Computed values

At the r2SCAN level, Na4Ga3Si3O12Br (P-43n) shows a heat capacity Cv at 50 K of 83 J/(mol K), a heat capacity Cv at 100 K of 196 J/(mol K), a heat capacity Cv at 200 K of 334 J/(mol K), a heat capacity Cv at 298 K of 412 J/(mol K), a heat capacity Cv at 600 K of 515 J/(mol K) and a heat capacity Cv at 1000 K of 550 J/(mol K).